DFT results

compound; symmetry; system; lab value; functional; remark; result
LuInO3; P63cm; -; -; DFT-r2SCAN; -; "5d-projected electron count per Lu site in the occupied bands 1.1; occupied Lu 5d band center relative to the valence band maximum -2.39 eV; 4f-projected electron count per Lu site in the occupied bands 14; occupied Lu 4f band center relative to the valence band maximum -1.65 eV; 5s-projected electron count per In site in the occupied bands 0.5; occupied In 5s band center relative to the valence band maximum -4.95 eV"
SrBe2P2; I4/mmm; -; -; SOGGA11; -; "second-order elastic constant C13 31.51 GPa; second-order elastic constant C33 112.7 GPa; second-order elastic constant C44 25.60 GPa; Hill-averaged Poisson ratio 0.258; longitudinal acoustic velocity (polycrystalline average) 5.971 km/s; transverse elastic wave velocity in the polycrystal 3.409 km/s"
triclinic AgCN₄H₄; P1̄; valence-band holes; -; HSE06 + SOC; -; "maximum PF/τ at 300 K 9.1 ×10¹⁰ W/(m K² s); maximum PF/τ at 600 K 19 ×10¹⁰ W/(m K² s); maximum PF/τ at 900 K 27 ×10¹⁰ W/(m K² s)"
amorphous Al77Zr23 oxide; -; -; -; r2SCAN+rVV10; "a learned potential made the glass; this method failed its lab check; its conductivities tend to be low"; κ_AF at 600 K 1.56 W/m·K
monoclinic NaHClBr; Cm; +1.5% (100) biaxial strain; -; r2SCAN+D3(BJ); -; "E(ε) − E(0) -1.950 meV per atom; average of the two in-plane principal stresses (tension taken as positive) -1.166 GPa"
orthorhombic Hf₃RhSi₃; Cmcm; -; -; DFT-r2SCAN; -; enthalpy of formation -0.97 eV/atom
monoclinic K₅Pt₂H₂S₄O₁₂ICl₄; Cm; start: r²SCAN; -; G0W0 from r2SCAN; -; "minimum direct gap from r²SCAN-based G₀W₀ 2.83 eV; ΔE_g (direct minus fundamental, G0W0 from r²SCAN) 0.00 eV"
monoclinic In₅As₃S₃; Pm; point defect N_S (2-fold site), sublattice concentration 1/9; -; DFT-PBEsol; -; "net spin magnetisation per cell 1 Bohr magnetons; highest spin magnetic moment among all atomic sites 0.760 Bohr magnetons"
monoclinic SrMg₃Ge₂; C2/m; -; -; DFT-HSE06; -; calculated E_g 0.00 eV
Sn2TiS2Se4; P3m1; -; -; HSE06+D3(BJ); -; electron band mass 0.71 m₀
pucherite (BiVO₄); -; vanadium self-interstitial; -; r2SCAN with HSE06 band edges; further charges may be stable; emission FWHM at 300 K for hole capture in charge state +3 0.61 eV
face-centered cubic Al; -; ε_[111] = -1.2%, uniaxial; unstrained Al (Fm-3m): band gap 0 eV (a metal, no gap); WC; -; calculated E_g 0.00 eV
Ba3AsBr2; Immm; -; -; r2SCAN+rVV10; -; "4p-projected electron count per Br site in the occupied bands 5.7; occupied Br 4p band center relative to the Fermi level -6.25 eV"
rhombohedral BaHgO₂; R3̄m; -; -; DFT-r2SCAN; -; "O₂ release energy 3.18 eV per molecule; relative mass loss Δm/m_0 for the first O₂ release step 4.3 %"
monoclinic CsFeScF₆; C2; -; -; DFT-HSE06; -; calculated smallest valence-to-conduction band separation at the same k-point 4.17 eV
AgMnO3; Im-3; -; -; r2SCAN+U; metallic, and in good metals electrons carry most of the heat; "Pugh's ductility index (B/G) 2.39; longitudinal sound velocity 6.65 km/s; shear wave velocity 3.45 km/s; mean sound velocity v_m 3.86 km/s; characteristic Debye temperature Θ 527 K; theoretical minimum κ_L 1.6 W/m·K"
TiNb; P4/nmm; -; -; DFT-r2SCAN; -; "ω_p 5.14 eV; Fermi-surface rms average of v_F 3.73 ×10⁵ m/s; ρ_0 × λ 7.32 ×10⁻¹⁶ Ω m²; ω_p,min 4.63 eV; maximum Drude plasma frequency 5.38 eV; ρλ product along the best axis 6.75 ×10⁻¹⁶ Ω m²"
L12 VPd₃; -; -; -; DFT-r2SCAN; -; "crystallographic density D_x 10.52 g/cm^3; energy above the convex hull of competing phases 8 meV per atom; cohesion energy 4.51 eV/atom"
tetragonal Cs₂NaNbOH₅; I4mm; -; -; PBEsol+DMFT; -; "largest long-lived d-shell local moment in the paramagnetic state 1.060 Bohr magnetons; largest equal-time local magnetic moment of any d shell 1.722 Bohr magnetons"
orthorhombic Ca₃SnF₂; Cmcm; ε_biax = +1.6% in the (001) plane, all other strains zero; -; DFT-r2SCAN; -; "mean NN distance 2.478 Å; shortest F–neighbor distance in the first coordination shell 2.297 Å; distance from F to its farthest first-shell neighbor 2.315 Å"
triclinic PbThCl₁₄; P1; -; -; r2SCAN+rVV10; -; "energy above the convex hull 108 meV per atom; cohesion energy 2.82 eV/atom; crystallographic density D_x 3.34 g/cm^3; ΔH_f (incl. SOC) -1.066 eV/atom"
tetragonal ordered AlSb₀.₅As₀.₅; I4̄2d; valence-band holes; -; HSE06 + SOC; -; "maximum PF/τ at 300 K 7.2 ×10¹⁰ W/(m K² s); maximum PF/τ at 600 K 26 ×10¹⁰ W/(m K² s); maximum PF/τ at 900 K 50 ×10¹⁰ W/(m K² s)"
triclinic C₉H₁₄Br₅Cu₂N; P1̄; -; -; r2SCAN+rVV10 shifted to the HSE06 gap; -; "refractive index at 589 nm in a direction 31° from the a axis 1.05; refractive index at 589 nm in a direction 40° from the b axis 1.73; index of refraction at 589 nm for light polarized 27° from the c-axis 2.23"
orthorhombic Ni₃Pt₇Cu₂; Fmmm; -; -; r2SCAN + SOC; -; "MAE density 1.59 MJ/m³; MAE 0.54 meV per magnetic atom; anisotropy field 13 T; κ (magnetic hardness) 4.48; theoretical (BH)_max 20 kJ/m³; total spin magnetisation (μ₀M_spin) 0.32 T"
Mn6Fe2Co; Immm; -; -; DFT-PBEsol; -; "DOS near E_F (about ±0.4 eV) 1.376 states/eV per atom; spin polarization around the Fermi energy 30.44 %; highest spin magnetic moment among all atomic sites 2.174 Bohr magnetons"
orthorhombic MgZnMoO₄; Imma; -; -; r2SCAN+U and HSE06; has imaginary modes; "high-frequency relative permittivity 4.50; index of refraction 2.12; n_max − n_min 0.361; sub-bandgap reflectance 0.129; electronic polarizability 10.0 Å³ per formula unit; highest polar LO phonon frequency 753 cm⁻¹"
low quartz (SiO₂); -; C_Si–Naᵢ; -; DFT-HSE06; C_Si–Na_i can rearrange into a lower defect; "E(+2/+1) - E_VBM 0.09 eV; E_CBM - E(+2/+1) 7.69 eV; E(+1/0) - E_VBM 5.77 eV; donor ionization energy (+1/0) 2.02 eV"
tetragonal Y₂RhCu; P4/mmm; -; -; DFT-r2SCAN; -; "imaginary part of the interband dielectric function at 3 eV 8.7; imaginary part of the interband dielectric function at 5 eV 9.3"
Pt2ZrAl; P63/mmc; (10-10) surface, ending in half a plane of Al over Pt2Zr; -; DFT-r2SCAN; -; change in distance of the outermost Al atoms from the slab midplane on relaxation -0.13 Å
tetragonal Cr₂FePt₉; P4/mmm; -; -; DFT-r2SCAN; -; total magnetic moment per atom 0.94 μB/atom
HfVSi2O7; C2; -; -; r2SCAN+U; -; "average phonon frequency of the Hf atoms 161 cm⁻¹; average phonon frequency of the V atoms 229 cm⁻¹; average phonon frequency of the Si atoms 595 cm⁻¹; average phonon frequency of the O atoms 507 cm⁻¹"
monoclinic ScGa₅Al₂N₈; Cm; -; -; DD-r2SCANH; -; "calculated largest E_g near the Fermi energy 4.296 eV; calculated occupied-unoccupied gap 4.296 eV"